DFT results

Task: estimate the DFT-PBEsol result for Pb2Cd3SeTe4 (I4mm) (at 4.5 GPa).
Answer: average DOS within approximately ±0.2 eV of the Fermi level 0.201 states/eV per atom

Task: estimate the EV93 result for TaSnS3Se (No. 6).
Answer: average DOS within approximately ±0.2 eV of the Fermi level 0.408 states/eV per atom

Q: What does DFT (LDA) give for a (100)-oriented alpha-TiCu4 surface (slab thickness = 8.7 Å)?
A: The average DOS within approximately ±0.2 eV of the Fermi level is 0.649 states/eV per atom.

Task: estimate the r²SCAN+rVV10 result for Nb6Mo (No. 12).
Answer: average DOS within approximately ±0.2 eV of the Fermi level 1.167 states/eV per atom

Task: estimate the v2-sregTM result for TaMo2S3Se3 (No. 8) ((001) biaxial strain, ε = +1.5%).
Answer: average DOS within approximately ±0.2 eV of the Fermi level 0.335 states/eV per atom

Task: estimate the DFT (LDA) result for W3Rh (No. 71).
Answer: average DOS within approximately ±0.2 eV of the Fermi level 0.927 states/eV per atom and ⟨v_F⟩ 3.556 10⁵ m/s

Task: estimate the DFT (r2SCAN) result for a (100)-oriented SrPd2ZnAl surface (No. 119) (slab thickness = 6.3 Å).
Answer: average DOS within approximately ±0.2 eV of the Fermi level 0.498 states/eV per atom

Q: What does GAM give for Ru8Co (No. 139) (lattice parameters set to Fe8Co values)?
A: The average DOS within approximately ±0.2 eV of the Fermi level is 1.532 states/eV per atom, the spin polarization P close to the Fermi level is -12.25 % and the largest atomic spin magnetic moment is 1.709 μB.

Task: estimate the DFT-PBEsol result for NiCo2Pd (No. 99).
Answer: average DOS within approximately ±0.2 eV of the Fermi level 1.033 states/eV per atom, ⟨v_F⟩ 3.296 10⁵ m/s, spin polarization P close to the Fermi level -65.43 %, Hill-averaged shear modulus G_H 104.3 GPa, VRH-averaged elastic modulus E 270.9 GPa and second-order elastic constant C11 399.7 GPa

Q: What does DFT-PBEsol give for La2AlCd (No. 123) (lattice parameters set to La2InCd values)?
A: The average DOS within approximately ±0.2 eV of the Fermi level is 0.900 states/eV per atom and the ⟨v_F⟩ is 2.779 10⁵ m/s.

Q: What does WC give for ScAuC2 (Amm2)?
A: The average DOS within approximately ±0.2 eV of the Fermi level is 0.377 states/eV per atom and the ⟨v_F⟩ is 4.282 10⁵ m/s.

Q: What does AM05 give for SnPd2SbBi2 (No. 8) (remark: doubtful)?
A: The average DOS within approximately ±0.2 eV of the Fermi level is 0.475 states/eV per atom.

Q: What does hybrid DFT (HSE06) give for the (010) surface of Pd6AuSb2 (C2/m) (8.3 Å film)?
A: The average DOS within approximately ±0.2 eV of the Fermi level is 0.358 states/eV per atom.

Q: What does revTPSS give for TaCu2 (No. 227)?
A: The average DOS within approximately ±0.2 eV of the Fermi level is 1.734 states/eV per atom.

Task: estimate the DFT (r2SCAN) result for MoRu4Co (R3) (+1.6% biaxial strain in the (0001) plane).
Answer: average DOS within approximately ±0.2 eV of the Fermi level 1.160 states/eV per atom, ΔE vs. the undeformed cell 11.71 meV per atom and mean in-plane normal stress in the tension-positive convention 8.563 GPa

Q: What does DFT-PBEsol give for HgBe3Se3Te (No. 156)?
A: The average DOS within approximately ±0.2 eV of the Fermi level is 0.352 states/eV per atom.

Task: estimate the DFT-PBEsol result for a (100)-oriented MnCo5Ga2 surface (No. 139) (slab thickness = 10.0 Å).
Answer: average DOS within approximately ±0.2 eV of the Fermi level 0.849 states/eV per atom, spin polarization P close to the Fermi level -30.69 % and largest atomic spin magnetic moment 3.360 μB

Q: What does DFT-PBEsol give for BaAg2As2 (I4/mmm) (at 2 GPa)?
A: The average DOS within approximately ±0.2 eV of the Fermi level is 0.402 states/eV per atom.

Q: What does hybrid DFT (HSE06) give for TaGeW2Si2 (No. 38) (lattice parameters set to HfGeW2Si2 values)?
A: The average DOS within approximately ±0.2 eV of the Fermi level is 0.454 states/eV per atom.

Task: estimate the DFT (r2SCAN) result for Mg2PdO3 (Immm) (+4.5% shear strain between [100] and [010]).
Answer: average DOS within approximately ±0.2 eV of the Fermi level 0.579 states/eV per atom, ΔE vs. the undeformed cell 5.539 meV per atom and shear stress τ 3.918 GPa

Q: What does MN15-L give for Mg2NbO3 (No. 164)?
A: The average DOS within approximately ±0.2 eV of the Fermi level is 0.158 states/eV per atom.

Q: What does AM05 give for NaAlSi (No. 187)?
A: The average DOS within approximately ±0.2 eV of the Fermi level is 0.237 states/eV per atom and the ⟨v_F⟩ is 4.854 10⁵ m/s.

Q: What does rSCAN give for WC (F-43m)?
A: The average DOS within approximately ±0.2 eV of the Fermi level is 0.525 states/eV per atom, the ⟨v_F⟩ is 4.432 10⁵ m/s and the relative total energy (P4/nmm phase taken as zero) is 239.5 meV per atom.

Q: What does r²SCAN+SOC give for ordered SrMg0.5Zn0.5 (No. 99)?
A: The average DOS within approximately ±0.2 eV of the Fermi level is 0.763 states/eV per atom and the ⟨v_F⟩ is 4.144 10⁵ m/s.